Calculated properties

At the DFT (r2SCAN) level, rhombohedral SrY3HfN5 (R3m) shows a total magnetic moment per formula unit of 0.00 μB.

According to DFT (r2SCAN), monoclinic La2AgO4 (P21/c) (remark: the magnetic order is undecided) has a net moment of 1.00 μB/formula unit.

At the DFT (r2SCAN) level, hexagonal ThRhAs (P63/mmc) shows a total spin moment per formula unit of 0.00 μB.

According to hybrid DFT (HSE06), α-Si3N4 (P31c) has a net moment per formula unit of 0.00 μB.

According to hybrid DFT (HSE06), monoclinic Ag3Rh3Co6Al4 (Cm) (remark: another spin order may be lower) has a net magnetic moment of 11.46 μB/formula unit.

At the r2SCAN+rVV10 level, cubic Li2PtAl (F-43m) shows a net moment of 0.00 μB/formula unit.

According to r2SCAN-L, tetragonal Pu2Pt2Ga (P4/mbm) (remark: not the ground state) has a total magnetic moment of 10.04 μB per formula unit.

According to DFT (PBEsol), FePtPd14 (Amm2) has a magnetic moment of 7.66 μB/formula unit.